Simulation summary

| Crystal | Symmetry | Case | Theory | Remark | Absolute Seebeck coefficient S(T = 900 K) at doping level N = 1e+18 cm⁻³ [uV/K] | Absolute Seebeck coefficient S(T = 900 K) at doping level N = 1e+19 cm⁻³ [uV/K] | Absolute Seebeck coefficient S(T = 900 K) at doping level N = 1e+20 cm⁻³ [uV/K] | Absolute Seebeck coefficient S(T = 900 K) at doping level N = 1e+21 cm⁻³ [uV/K] |
|---|---|---|---|---|---|---|---|---|
| Ca2RuH6 | Fm-3m | electrons | HSE06 + SOC | - | -687 | -489 | -294 | -122 |
| Zn3MoN4 | Pmn21 | electrons | r²SCAN + SOC | - | -812 | -613 | -415 | -218 |
| rhombohedral Ba3Y(BO3)3 | R-3, #148 | hole-type charge carriers | HSE06 + SOC | The holes are so heavy that they may hop rather than move in bands, which the calculation assumes | 816 | 618 | 419 | 218 |
| hexagonal SrTa4O11 | P6_322, #182 | electrons as charge carriers | r²SCAN + SOC | - | -757 | -559 | -362 | -172 |
| ilmenite cadmium titanate | - | electrons as charge carriers | r²SCAN + SOC | - | -810 | -612 | -413 | -213 |
| monoclinic Sr3Si2As4 | C2/c, #15 | electrons as charge carriers | r²SCAN + SOC | - | -622 | -430 | -243 | -86 |
| tuite (tricalcium phosphate) | - | electrons as charge carriers | r²SCAN + SOC | - | -765 | -567 | -370 | -180 |
| orthorhombic Ca2TiO4 | Fddd, #70 | hole-type charge carriers | r²SCAN + SOC | - | 830 | 631 | 433 | 235 |